Task: estimate the r2SCAN result for NbSe4 [C2/c].
Answer: width of the clear window above the lowest plasmon 0.12 eV, width of the hyperbolic range of photon energy 0.53 eV, chroma C* 4, lightness L* 60, redness a* -4 and yellowness b* 0.00

Q: What does r2SCAN give for trigonal Be₂Ni₃Si₄ [P-3m1]?
A: The width of the clear window above the lowest plasmon is 0.00 eV, the width of the hyperbolic range of photon energy is 0.00 eV, the chroma C* is 35, the lightness L* is 72, the redness a* is 33 and the yellowness b* is 13.